Calculated properties

formula & space group & case & method & Schottky barrier for electrons against GaN(10−10) by r2SCAN with HSE06's edges [eV] & Schottky barrier for holes against GaN(10−10) by r2SCAN with HSE06's edges [eV] \\
\hline
Sc$_{6}$In$_{2}$B & Fm$\bar{3}$m & partner: GaN(10-10), face: (1 1 1) & r²SCAN with HSE06's edges & 1.31 & 1.89 \\